crystal	space group	theory	result
monoclinic MoZr<sub>2</sub>N	C2/m	r2SCAN	cell volume V 133.9 Å³; number of atoms in the cell 8; volume per atom 16.74 Å³
monoclinic Ca<sub>2</sub>Ge<sub>3</sub>O<sub>8</sub>	C2/m	rigid-ion Morse (force field)	cell volume V (26 atoms) 307.6 Å³
W3Al4	I4/mmm	r2SCAN	cell volume V (Z = 2) 213.8 Å³
AlVO4	I41/amd	PBEsol	cell volume V (Z = 4) 263.1 Å³
orthorhombic SrW<sub>2</sub>O<sub>6</sub>	Pnma	HSE06	cell volume V 474.5 Å³; number of atoms in the cell 36
orthorhombic FeRuP<sub>3</sub>	Pmn2<sub>1</sub>	r²SCAN+rVV10	cell volume V 1055 Å³; number of formula units Z 16
hexagonal Zr<sub>3</sub>C<sub>2</sub>N	P6<sub>3</sub>/mcm	PET-OMat-S (machine-learned potential)	cell volume V (Z = 2) 153.0 Å³; volume per atom 12.75 Å³
CaRh2GeP	I4mm	BEEF-vdW	cell volume V 173.2 Å³; number of formula units Z 2; volume per atom 17.32 Å³
orthorhombic KUCuTe<sub>3</sub>	Cmcm	LDA	cell volume V (Z = 4) 695.6 Å³
tetragonal zirconium silicon telluride	P4/nmm	r2SCAN	cell volume V 139.7 Å³; number of formula units Z 2
rhombohedral KNa<sub>2</sub>Au<sub>3</sub>P<sub>2</sub>	R-3m	AM05	cell volume V (hexagonal axes) 554.3 Å³; number of atoms in the cell 24; volume per atom 23.09 Å³
rhombohedral InAlNSb	R3m	rSCAN	cell volume V (hexagonal axes) 259.5 Å³; number of atoms in the cell 12
TiPt3Se8	C2/m	r²SCAN+D3(BJ)	cell volume V (Z = 2) 518.2 Å³
hexagonal NbMo<sub>3</sub>Se<sub>8</sub>	P-6m2	rVV10	cell volume V 260.5 Å³; number of formula units Z 1
tetragonal CoNb<sub>4</sub>Te<sub>4</sub>	I4/m	LDA	cell volume V 374.9 Å³; number of atoms in the cell 18
Au4GeO4	P42/n	r2SCAN	cell volume V (Z = 2) 283.6 Å³
trigonal In<sub>2</sub>Al<sub>2</sub>N<sub>3</sub>As	P3m1	r2SCAN	cell volume V (8 atoms) 125.6 Å³
LuSi	Cmcm	RPBE	cell volume V 164.3 Å³; number of formula units Z 4
tetragonal Ga<sub>3</sub>AsSb<sub>2</sub>	I-4m2	r²SCAN+D3(BJ)-ATM	cell volume V (Z = 2) 317.0 Å³
monoclinic K<sub>2</sub>Cd(N<sub>3</sub>)<sub>4</sub>	C2/m	r2SCAN	cell volume V 478.5 Å³; number of formula units Z 2; volume per atom 15.95 Å³
tetragonal Zr<sub>2</sub>PdNi<sub>3</sub>In<sub>2</sub>	P-4m2	r2SCAN	cell volume V (8 atoms) 128.4 Å³; volume per atom 16.05 Å³
CoPt2Cu4	Immm	PBEsol	cell volume V (14 atoms) 174.0 Å³
trigonal Al<sub>6</sub>PAs<sub>4</sub>Sb	P3m1	PET-OMat-S (machine-learned potential)	cell volume V (Z = 1) 289.2 Å³
rhombohedral SrCrF<sub>6</sub>	R-3m	r2SCAN	cell volume V (hexagonal axes) 298.9 Å³; number of atoms in the cell 24